Crystal	Symmetry	Theory	Reflectance (450 nm) [%]	Reflectance (550 nm) [%]	Reflectance (633 nm) [%]	Reflectance (650 nm) [%]
tetragonal Tb$_{5}$Au$_{2}$Sb	I4/mcm	DFT (r2SCAN)	39	47	51	53
tetragonal TaPd$_{8}$	I4/mmm	DFT (r2SCAN)	61	59	60	60
tetragonal ZnIn$_{2}$Ga$_{8}$	P4/mmm	DFT (r2SCAN)	86	84	86	86
rhombohedral Zr$_{2}$RhAl$_{3}$	R$\bar{3}$m	DFT (r2SCAN)	48	53	60	61
Sr2Ag4Zn3In	P-4m2	DFT (r2SCAN)	74	81	82	82
tetragonal LaTaRu$_{2}$	P4/mmm	DFT (r2SCAN)	52	52	59	59
tetragonal FeNi$_{2}$InN	P4/mmm	DFT (r2SCAN)	40	41	43	44
Ca2Bi3	Immm	r2SCAN+rVV10	55	56	53	52
tetragonal Au$_{3}$GaSn$_{2}$	I4/mmm	DFT (r2SCAN)	85	83	80	79
tetragonal Nb$_{4}$Ir$_{5}$In	P4/mmm	DFT (r2SCAN)	59	59	52	51
V9Cu	Cmmm	DFT (r2SCAN)	51	53	53	54
tetragonal MgAg$_{4}$Zn$_{2}$	I4/mmm	DFT (r2SCAN)	82	82	82	81
orthorhombic LaRh$_{3}$Ge$_{2}$	Imma	DFT (r2SCAN)	44	54	56	56
orthorhombic ZrSeI	Pmmn	r2SCAN+rVV10	28	30	23	21
orthorhombic HfPdAl$_{2}$	Cmcm	DFT (r2SCAN)	50	56	55	56
monoclinic Ni$_{4}$Zn$_{3}$Ga$_{2}$	C2/m	DFT (r2SCAN)	41	47	53	55
monoclinic Ti$_{2}$TaTe$_{6}$	C2/m	r2SCAN+rVV10	34	32	35	37
tetragonal Mg$_{3}$Pd$_{12}$Au	P4/mmm	DFT (r2SCAN)	60	60	63	64
rhombohedral ScCu$_{9}$In$_{2}$	R$\bar{3}$m	DFT (r2SCAN)	64	66	68	67
orthorhombic Y$_{3}$Ni$_{4}$In$_{4}$	Immm	DFT (r2SCAN)	58	54	54	55
orthorhombic Ti$_{6}$Fe$_{5}$	Immm	DFT (r2SCAN)	59	57	57	57
Ga4Bi3As	P-43m	r2SCAN+rVV10	40	40	40	40
tetragonal Ca$_{2}$HfIr$_{4}$Ge$_{3}$	P$\bar{4}$m2	DFT (r2SCAN)	45	46	50	50
cubic Y$_{2}$NiRu	Fm$\bar{3}$m	DFT (r2SCAN)	41	44	50	52